Crystal	Space group	Theory	Result
K2(OH)Br	P21/m, no. 11	DFT-r2SCAN	distance to the convex hull 3 meV per atom; cohesion energy 3.30 eV atom⁻¹; density ρ 2.54 g/cm3
MgCo2(PO4)2F2	P-1, no. 2	r²SCAN+U	distance to the convex hull 77 meV per atom; density ρ 3.58 g/cm3
MgMnV4O12	P1	r²SCAN+U	distance to the convex hull 77 meV per atom; density ρ 4.10 g/cm3
C18H12CuKN2O2	P-1	r²SCAN+rVV10	distance to the convex hull 196 meV per atom; cohesion energy 5.34 eV atom⁻¹; density ρ 1.78 g/cm3
Cs2AcNp3O12	C2/m	DFT-r2SCAN	distance to the convex hull 0.0 meV per atom; cohesion energy 5.87 eV atom⁻¹; density ρ 6.82 g/cm3; energy of formation including the spin-orbit interaction -3.027 eV atom⁻¹
C13H14O6	P-1, no. 2	r²SCAN+rVV10	distance to the convex hull 177 meV per atom; cohesion energy 4.97 eV atom⁻¹; density ρ 1.48 g/cm3
Cs2TlBiO4	I-4	DFT-r2SCAN	distance to the convex hull 74 meV per atom; cohesion energy 3.33 eV atom⁻¹; density ρ 6.54 g/cm3; energy of formation including the spin-orbit interaction -1.135 eV atom⁻¹
Li(XeF2)3(AsF6)	P21	r²SCAN+rVV10	distance to the convex hull 12 meV per atom; cohesion energy 2.50 eV atom⁻¹; density ρ 3.98 g/cm3; energy of formation including the spin-orbit interaction -1.606 eV atom⁻¹